DFT results

crystal & symmetry & functional & result & experiment \\
\hline
α-CoI2 & P-3m1 & r²SCAN+U+rVV10 & spin moment of Co 2.62 μB & - \\
inverse spinel cobalt gallate & Imma & rVV10 & spin moment of Co 2.42 μB & - \\
Heusler Co$_{2}$MnSn & - & vdW-DF3-opt2 & spin moment of Co 0.99 μB; spin moment of Mn 3.11 μB & ordered moment = 0.75 μB (L2_1, for Co), ordered moment = 3.6 μB (L2_1, for Mn) \\